{"formula": "iridium trifluoride (10-14) [R-3c] grown on rubidium telluride (110) [Fm-3m]", "xc": "r²SCAN+rVV10", "work of separation [J/m²]": 1.63, "shortest distance across [Å]": 2.46, "interface dipole [eV]": 3.01}
{"formula": "PtSb(10-10) [P63/mmc] grown on tantalum pentoxide (110) [C2/c]", "xc": "r²SCAN+rVV10", "remark": "this method failed a lab check: work of separation", "work of separation [J/m²]": 0.720}
{"formula": "P63/mmc AuSn(10-10) on Fd-3m NdPt2(100)", "xc": "r²SCAN+rVV10", "work of separation [J/m²]": 2.54, "shortest distance across [Å]": 2.59, "contact potential [eV]": 0.66}
{"formula": "cobalt(0001) [P63/mmc] grown on AuZn(111) [Pm-3m]", "xc": "r²SCAN+rVV10", "work of separation [J/m²]": 2.90, "shortest distance across [Å]": 2.45, "contact potential [eV]": 0.237}
{"formula": "ruthenium diboride (110) with a copper(001) overlayer", "xc": "r²SCAN+rVV10", "work of separation [J/m²]": 3.48, "work of adhesion (at most twice the metal's surface energy) [J/m²]": 3.48, "contact angle [degrees]": 44, "spacing [Å]": 1.65}
{"formula": "PtSn(10-10) [P63/mmc] grown on MgAl2Se4(0001) [R-3m]", "xc": "r²SCAN+rVV10", "remark": "this method failed a lab check: work of separation", "work of separation [J/m²]": 0.26}
{"formula": "silver(100) [Fm-3m] grown on AgScO2(01-12) [R-3m]", "xc": "r²SCAN+rVV10", "remark": "this method failed a lab check: work of separation", "work of separation [J/m²]": 1.04}
{"formula": "AlGaAs2(112) [P-4m2] [zincblende (110)] grown on InGaP2(112) [P-4m2] [zincblende (110)], coincidence cell 2", "xc": "r²SCAN+rVV10", "work of separation [J/m²]": 1.88, "shortest distance across [Å]": 2.36, "interface dipole [eV]": 0.04}
{"formula": "sodium chloride (100) [Fm-3m] grown on SmSI(0001) [R-3m]", "xc": "r²SCAN+rVV10", "work of separation [J/m²]": 0.184, "shortest distance across [Å]": 3.36, "interface dipole [eV]": 0.188}
{"formula": "niobium phosphide (101) [I41md] grown on calcium carbonate (21-34) [R-3c]", "xc": "r²SCAN+rVV10", "remark": "this method failed a lab check: work of separation", "work of separation [J/m²]": 0.923}
{"formula": "platinum(111) [Fm-3m] grown on VTc(111) [Pm-3m]", "xc": "r²SCAN+rVV10", "work of separation [J/m²]": 5.22, "shortest distance across [Å]": 2.33, "contact potential [eV]": 1.87}
{"formula": "scandium(III) sulfide (001) [Fddd] grown on copper gallium sulfide (110) [I-42d]", "xc": "r²SCAN+rVV10", "work of separation [J/m²]": 1.23, "shortest distance across [Å]": 2.29, "interface dipole [eV]": -0.647}